Computed values

r2SCAN shifted to the HSE06 gap predicts that wurtzite-derived MoN4Zn3 has a refractive index at 589 nm (along a) of 2.75, a refractive index at 589 nm (along b) of 2.75 and a refractive index at 589 nm (along c) of 2.83.

r2SCAN shifted to the HSE06 gap gives DyK3O6Y2 (No. 12) a refractive index at 589 nm (perpendicular to the ab plane) of 1.78, a refractive index at 589 nm (along b) of 1.85 and a refractive index at 589 nm (along a) of 1.85.

r2SCAN shifted to the HSE06 gap gives FO10Rb2ScSi4 (No. 11) a refractive index at 589 nm (along b) of 1.56, a refractive index at 589 nm (at 53° from a) of 1.58 and a refractive index at 589 nm (at 32° from c) of 1.59.

r2SCAN+rVV10 shifted to the HSE06 gap gives ClF3Sn2 (No. 11) a refractive index at 589 nm (at 40° from a) of 1.93, a refractive index at 589 nm (along b) of 2.05 and a refractive index at 589 nm (at 29° from c) of 2.06.